Simulation summary

PbPuF6 (R-3m) was studied in r²SCAN+U, where its net magnetic moment per formula unit equals 4.0 μB.

Within r2SCAN meta-GGA, Sc6Ga2O (Fm-3m) is found to have a net magnetic moment per formula unit of 3.67 μB.

Ag2FeInO4 (C2/m) was studied in N12, where its net magnetic moment per formula unit equals 0.00 μB.

rutile molybdenum(IV) oxide (P42/mnm) was studied in r²SCAN+SOC, where its net magnetic moment per formula unit equals 2.00 μB.